Computed values

Compound & Space group & Theory & Remark & Highest zone-center phonon frequency [cm⁻¹] \\
\hline
SrTiGeO5 & P2_1/c, no. 14 & r2SCAN & without LO-TO splitting & 880 \\
Fe2ZrSi2 & I4/mmm, no. 139 & PBEsol & without LO-TO splitting & 468 \\